{"formula": "YCuSi₂", "sg": "Cmcm, no. 63", "xc": "r2SCAN", "average vacancy-set energy [eV]": 0.88}
{"formula": "manganese aluminum (MnAl)", "sg": "Pmma, no. 51", "xc": "r2SCAN", "average vacancy-set energy [eV]": 1.17}
{"formula": "Y₂Cu₃", "sg": "Cmcm, no. 63", "xc": "r2SCAN", "average vacancy-set energy [eV]": 1.31}
{"formula": "Ti₂MoSi₆", "sg": "C222, no. 21", "xc": "r2SCAN", "average vacancy-set energy [eV]": 2.38}
{"formula": "Zr₃Si", "sg": "P4₂/n, no. 86", "xc": "r2SCAN", "average vacancy-set energy [eV]": 2.59}
{"formula": "ScMn₂Al₅", "sg": "I4/mmm, no. 139", "xc": "r2SCAN", "average vacancy-set energy [eV]": 1.49}
{"formula": "FePtSb₄", "sg": "P2₁/c, no. 14", "xc": "r2SCAN", "average vacancy-set energy [eV]": 2.02}